{"compound": "CuGa2Te4", "space_group": "P-42m", "method": "DFT (r2SCAN)", "conventional cell volume [Å³]": 206.6, "number of atoms in the cell": 7}
{"compound": "monoclinic TiTaS2Se2", "space_group": "C2/m, monoclinic", "method": "r2SCAN+D3(BJ)", "conventional cell volume [Å³]": 248.1, "number of formula units Z": 2}
{"compound": "tetragonal Pd8Ag", "space_group": "I4/mmm, tetragonal", "method": "DFT (PBEsol)", "conventional cell volume [Å³]": 265.4, "number of atoms in the cell": 18}
{"compound": "A-site-ordered perovskite BaLaCo2O6", "space_group": "P4/mmm, tetragonal", "method": "r2SCAN+U", "conventional cell volume (10 atoms) [Å³]": 119.7}